compound & symmetry & system & functional & result \\
\hline
C4H8N2O2Se & P-1 & -0.5% biaxial strain in the (010) plane & rVV10 & strain energy per atom 0.065 meV per atom; average in-plane stress (σ$_{xx}$ + σ$_{yy}$)/2 (tensile > 0) -0.143 GPa \\
Ba$_{2}$Cu$_{12}$Zn$_{5}$ & R-3m & - & r2SCAN & ε′(633 nm) -15; imaginary part of the relative permittivity at 633 nm 12 \\